According to DFT (PBEsol), SrCoPdO6 (space group No. 149) has a cell volume of 115.8 Å³ and a number of atoms in the cell of 9.

At the r2SCAN+rVV10 level, ThIr2CdBi2 (space group P-4m2) shows a cell volume (6 atoms) of 147.8 Å³.

At the DFT (r2SCAN) level, cadmium chromium selenide spinel shows a cell volume of 1263 Å³ and a number of atoms in the cell of 56.

At the DFT (PBE) level, In6As2SbP3 (space group No. 8) shows a cell volume (Z = 2) of 588.1 Å³ and a volume per atom of 24.51 Å³.

According to PET-OMAD-S (machine-learned potential), B4As3P (space group No. 215) has a cell volume of 104.7 Å³, a number of formula units Z of 1 and a volume per atom of 13.09 Å³.

At the MACE-MPA-0 (machine-learned potential) level, Ca2HfZr3Ir4 (space group No. 21) shows a cell volume (20 atoms) of 449.4 Å³.

According to DFT (PBEsol), Cd2Zn3S5 (space group No. 160) has a cell volume (hexagonal axes, 30 atoms) of 641.0 Å³.

At the DFT (r2SCAN) level, BiTeI (space group P3m1) shows a cell volume (Z = 1) of 121.7 Å³ and a volume per atom of 40.57 Å³.

According to r2SCAN+rVV10, Ag2IBr (space group No. 33) has a cell volume (16 atoms) of 512.0 Å³.

At the SevenNet-0 (machine-learned potential) level, OsCoSn4 (space group No. 97) shows a cell volume of 235.8 Å³, a number of formula units Z of 2 and a volume per atom of 19.65 Å³.

According to DFT (PBEsol), Ta2Au (space group No. 2) (remark: doubtful: it relaxed to a cell whose proportions differ from the given one's by over 8%) has a cell volume of 104.5 Å³ and a number of formula units Z of 2.

At the Tersoff (force field) level, zinc-blende beryllia shows a cell volume of 59.32 Å³ and a number of atoms in the cell of 8.